According to r2SCAN+rVV10, the (010) surface plane of orthorhombic BeCN$_2$ [Amm2] has a surface ionization energy of 4.93 eV.